Calculated properties

compound & symmetry & method & result \\
\hline
Zr4MoN4 & I4/m & DFT (r2SCAN) & a 7.071 Å; lattice constant c 4.590 Å; density ρ 7.479 g/cc; mean distance to the closest neighbouring atom 2.225 Å; shortest Zr–neighbor distance in the first coordination shell 2.223 Å; first-shell Zr bond distance (max.) 2.295 Å \\
monoclinic KCu$_{3}$Te$_{2}$ & C2/m & HSE06+SOC & electrical conductivity per relaxation time σ/τ of the undoped material at 900 K 0.0027 ×10¹⁸ per Ω m s \\
C33H34BLiN2O6 & P1 & r2SCAN+rVV10 & occupation n_2p per N atom 2.9; barycentre of the filled part of the N 2p band referenced to the valence band edge E$_{v}$ -4.34 eV; occupation n_1s per H atom 0.7; barycentre of the filled part of the H 1s band referenced to the valence band edge E$_{v}$ -5.33 eV \\
Zn2GaV3O11 & P-1 & DFT (r2SCAN) & Ga-site V$_{zz}$ -3.91 ×10²¹ V/m²; Ga-site field-gradient asymmetry parameter 0.46; abs(C$_{Q}$) for Ga 16.2 MHz; maximum gallium nuclear quadrupole resonance (NQR) frequency 8.37 MHz \\